DFT results

In the lab, Zn2SiO4 (willemite, R-3) shows a band gap of 5.4 eV. Calculations on modified spinel Zn2SiO4 with vdW-DF3-opt2 yield a computed minimum direct band gap of 2.468 eV.

With WC, we obtain for GaPtZrLi (#216) a computed minimum direct band gap of 1.732 eV.